Simulation summary

Sc2Pt7RhIn6 (space group Pm) by PET-OMat-S (machine-learned potential) → unit cell volume (16 atoms) 287.6 Å³
Rb2CuCl3 (space group I4/mmm) by DFT-r2SCAN → unit cell volume 360.7 Å³, number of atoms in the cell 12
HgZnTe2 (space group P2) by DFT-PBEsol → volume of the conventional unit cell (12 atoms) 331.0 Å³
Li13Mg3Pd5Ge5Te3 (space group R3m) by DFT-PBEsol → conventional cell volume (hexagonal axes, Z = 3) 1441 Å³